r2SCAN predicts that TaInSe2 [No. 187] has a mean interband ε″ (800–2500 nm) of 20.
r2SCAN gives Au5Ag6Pd [No. 12] a mean interband ε″ (800–2500 nm) of 11.
r2SCAN predicts that Ga3Sr2Ge [No. 69] has a mean interband ε″ (800–2500 nm) of 12.
r2SCAN predicts that Pd3Sr2Sb2As [No. 71] has a mean interband ε″ (800–2500 nm) of 18.
r2SCAN predicts that IrFeMn2 [No. 119] has a mean interband ε″ (800–2500 nm) of 32.
r2SCAN gives Tm5Si2Sb2 [No. 64] a mean interband ε″ (800–2500 nm) of 17.
r2SCAN gives ReSc2B6 [No. 55] a mean interband ε″ (800–2500 nm) of 23.
r2SCAN predicts that SnPd3Ba2 [No. 166] has a mean interband ε″ (800–2500 nm) of 27.